DFT results

Task: estimate the optB88-vdW result for FeCoSi₄ (space group R3̄m).
Answer: volume of the unit cell (hexagonal axes) 234.4 Å³, number of formula units Z 3 and volume per atom 13.02 Å³

Q: What does PBE give for Co3IrSiGe (space group Pm)?
A: The unit cell volume is 144.4 Å³ and the number of formula units Z is 2.

Task: estimate the r²SCAN result for Zr₅RuSb₂ (space group I4/mcm).
Answer: unit cell volume 694.7 Å³ and number of formula units Z 4

Q: What does PBEsol give for CaCl2 (space group Fm-3m)?
A: The unit cell volume (Z = 4) is 290.7 Å³.

Task: estimate the r2SCAN+rVV10 result for La₂PbSnO₆ (space group R3̄).
Answer: cell volume V (hexagonal axes) 472.1 Å³, number of atoms in the cell 30 and volume per atom 15.74 Å³

Task: estimate the HSE06 result for Lu2TeS (space group R-3m).
Answer: conventional cell volume (hexagonal axes, 12 atoms) 279.3 Å³ and volume per atom 23.27 Å³

Q: What does r2SCAN+rVV10 give for Cd₃In₂Se₆ (space group R3)?
A: The conventional cell volume (hexagonal axes) is 950.4 Å³ and the number of formula units Z is 3.

Task: estimate the HSE06 result for CaAg2GeS2Se2 (space group C2).
Answer: unit cell volume (16 atoms) 387.0 Å³

Task: estimate the r2SCAN+rVV10 result for SrPdIn (space group Pnma).
Answer: cell volume 293.3 Å³, number of formula units Z 4 and volume per atom 24.44 Å³

Q: What does r2SCAN+rVV10 give for GaSeBr₇ (space group Pc)?
A: The volume of the unit cell (18 atoms) is 601.0 Å³ and the volume per atom is 33.39 Å³.

Q: What does PBEsol give for Bi₂CuHf₄S₁₁Cl (space group P2₁/m)?
A: The unit cell volume (38 atoms) is 864.5 Å³.

Task: estimate the PBE result for KLa2Pa2As5 (space group R-3m).
Answer: unit cell volume (hexagonal axes) 861.0 Å³, number of atoms in the cell 30 and volume per atom 28.70 Å³

Task: estimate the SCAN result for CaMgAg (space group I4mm).
Answer: conventional cell volume (Z = 2) 143.5 Å³ and volume per atom 23.92 Å³

Q: What does r²SCAN give for AgV₃O₈ (space group P2₁/m)?
A: The volume of the unit cell (Z = 2) is 298.8 Å³.

Task: estimate the r²SCAN result for Ca₂Pt₃Zn₄In (space group P4̄m2).
Answer: cell volume 191.2 Å³ and number of formula units Z 1

Q: What does r²SCAN give for AgNbWAl9 (space group Fmm2)?
A: The conventional cell volume is 753.7 Å³ and the number of formula units Z is 4.

Task: estimate the LDA result for 3R-TaSe₂.
Answer: volume of the conventional unit cell (hexagonal axes) 185.6 Å³ and number of atoms in the cell 9

Task: estimate the MACE-MPA-0+D3(BJ) (machine-learned potential) result for HgI (space group I4/mmm).
Answer: unit-cell volume 290.0 Å³ and number of atoms in the cell 8

Q: What does GFN1-xTB (tight binding) give for Ga₆P₂As₃Sb (space group P4̄m2)?
A: The volume of the unit cell is 291.0 Å³, the number of formula units Z is 1 and the volume per atom is 24.25 Å³.

Task: estimate the HSE06 result for Mg2ZnSTe2 (space group Imm2).
Answer: unit cell volume 339.5 Å³, number of formula units Z 2 and volume per atom 28.29 Å³

Task: estimate the r²SCAN result for NbV2Ga (space group P4/mmm).
Answer: unit cell volume 61.24 Å³ and number of formula units Z 1

Task: estimate the BEEF-vdW result for InAl₃N₃As (space group P3m1).
Answer: cell volume 117.7 Å³, number of formula units Z 1 and volume per atom 14.71 Å³

Task: estimate the optB88-vdW result for CaZnO2 (space group P-4m2).
Answer: cell volume 53.19 Å³, number of formula units Z 1 and volume per atom 13.30 Å³

Q: What does r²SCAN give for NbCr₃C₂N₂ (space group C2/m)?
A: The conventional cell volume (Z = 2) is 143.2 Å³ and the volume per atom is 8.949 Å³.

Q: What does HSE06 give for BaLaNb₂O₃N₃ (space group Pmc2₁)?
A: The unit cell volume (Z = 2) is 273.6 Å³ and the volume per atom is 13.68 Å³.

Task: estimate the optB86b-vdW result for Hf₃Si₂ (space group P4/mbm).
Answer: cell volume 178.4 Å³ and number of formula units Z 2

Q: What does PET-OMat-S (machine-learned potential) give for MnFe₂Ni₃ (space group Pmmm)?
A: The unit cell volume is 68.45 Å³ and the number of formula units Z is 1.

Q: What does r2SCAN+rVV10 give for Y2PtSi (space group Amm2)?
A: The cell volume (8 atoms) is 177.2 Å³.

Task: estimate the r²SCAN result for PrAlO₃ (space group Pbcm).
Answer: volume of the unit cell 249.6 Å³ and number of atoms in the cell 20

Q: What does HSE06 give for CoPd3 (space group Pm-3m)?
A: The cell volume (4 atoms) is 58.49 Å³.

Q: What does r²SCAN give for K₄OsO₅ (space group C2)?
A: The volume of the unit cell is 363.4 Å³ and the number of atoms in the cell is 20.

Task: estimate the r²SCAN result for Hf₂Ir₃Ni₃ (space group Pmmm).
Answer: unit-cell volume 112.7 Å³, number of atoms in the cell 8 and volume per atom 14.09 Å³